Calculated properties

Q: What does r2SCAN+U give for Mg2NiWO6 (space group R3)?
A: The mean force-constant self-term for Mg is 169 N/m, the mean force-constant self-term for Ni is 180 N/m, the mean force-constant self-term for W is 649 N/m and the mean force-constant self-term for O is 234 N/m.

Q: What does r2SCAN give for V2CP MAX phase?
A: The mean force-constant self-term for V is 244 N/m, the mean force-constant self-term for C is 262 N/m and the mean force-constant self-term for P is 218 N/m.

Task: estimate the r2SCAN result for KBeP3O9 (space group P212121, orthorhombic).
Answer: mean force-constant self-term for K 31 N/m, mean force-constant self-term for Be 257 N/m, mean force-constant self-term for P 1061 N/m and mean force-constant self-term for O 411 N/m

Q: What does r2SCAN give for SrMg5P4 (space group P-3m1)?
A: The mean force-constant self-term for Sr is 81 N/m, the mean force-constant self-term for Mg is 90 N/m and the mean force-constant self-term for P is 119 N/m.

Q: What does r2SCAN give for Zn2SnSiP4 (space group I-4, tetragonal)?
A: The mean force-constant self-term for Zn is 111 N/m, the mean force-constant self-term for Sn is 200 N/m, the mean force-constant self-term for Si is 235 N/m and the mean force-constant self-term for P is 191 N/m.

Task: estimate the r2SCAN result for LiYS2 (space group R-3m, rhombohedral).
Answer: mean force-constant self-term for Li 16 N/m, mean force-constant self-term for Y 150 N/m and mean force-constant self-term for S 102 N/m

Task: estimate the r2SCAN+rVV10 result for In2SiF6 (space group Fmmm, orthorhombic).
Answer: mean force-constant self-term for In 42 N/m, mean force-constant self-term for Si 598 N/m and mean force-constant self-term for F 167 N/m